Calculated properties

triclinic Ti-Mo-Al compound Ti₂MoAl₂ (P1̄, no. 2) by GGA-PBEsol => conventional cell volume (5 atoms) 78.04 Å³, volume per atom 15.61 Å³
ZnIn4N4S (R3m) by r²SCAN+SOC => unit-cell volume (hexagonal axes, 30 atoms) 488.6 Å³, volume per atom 16.29 Å³
rhombohedral Ni-Cu-Ga-Al compound NiCu₃Ga₄Al₄ (R3m, no. 160) by r²SCAN => unit cell volume (hexagonal axes) 548.6 Å³, number of atoms in the cell 36, volume per atom 15.24 Å³
cubic Ca-Ga compound CaGa₅ (F4̄3m, no. 216) by PET-MAD-S 1.6 (machine-learned potential) => unit-cell volume 472.9 Å³, number of atoms in the cell 24, volume per atom 19.70 Å³
Cd3Zn2S3TeSe (P1) by PET-OMAD-S (machine-learned potential) => cell volume 491.6 Å³, number of formula units Z 2
tetragonal Hf-Cr-In compound Hf₅CrIn₂ (I4/mcm, no. 140) by GGA-PBE => unit cell volume (Z = 4) 683.5 Å³
tetragonal AgAlCaMgS₄ (I4̄, no. 82) by r²SCAN+D3(BJ) => cell volume V (16 atoms) 374.4 Å³
Pd2Pt2Al (C2/m) by r²SCAN => conventional cell volume 147.7 Å³, number of atoms in the cell 10
Zr2Nb2VN5 (P3m1) by GGA-PBEsol => unit cell volume 107.3 Å³, number of formula units Z 1
orthorhombic Zr-Zn-In compound Zr₂Zn₃In (Fmmm, no. 69) by r²SCAN => unit-cell volume 877.4 Å³, number of formula units Z 8, volume per atom 18.28 Å³
ZrAu (Cmcm) by PET-OMat-S (machine-learned potential) => unit cell volume (8 atoms) 162.6 Å³
ZrSi2N4 (I-42d) by PET-OMat-S (machine-learned potential) => unit-cell volume (Z = 4) 300.3 Å³, volume per atom 10.72 Å³
rhombohedral Ti-Ta-Al compound Ti₈Ta₆Al (R3̄, no. 148) by r²SCAN => volume of the unit cell (hexagonal axes, Z = 3) 786.1 Å³
MgHg4S3Te2 (I-4m2) by vdW-DF3-opt1 => conventional cell volume 580.4 Å³, number of atoms in the cell 20
trigonal FrAg₃S₂ (francium silver sulfide) (P3̄m1, no. 164) by HSEsol => conventional cell volume 191.9 Å³, number of atoms in the cell 6
tetragonal Cs₂CoPdF₆ (cesium cobalt palladium fluoride) (P4/mmm, no. 123) by r²SCAN+U => unit cell volume 159.1 Å³, number of formula units Z 1